Calculated properties

## BaAl₂PtSi (I4mm, no. 107), in the BaMg₂PtSi lattice
HSE06 results
density of states within about 0.2 eV of the Fermi energy: 0.388 states/eV per atom

## Ti₂Bi (I4/mmm, no. 139)
rMS-RPBEl results
volume: 20.3 A^3/atom

## PbRhF₆ (R-3, no. 148)
PBEsol results
E_f: -1.86 eV per atom

## CaPb3I8 (R-3m)
r²SCAN+rVV10 results
Ca–I nearest-neighbor distance: 3.14 Å
Pb–I nearest-neighbor distance: 3.23 Å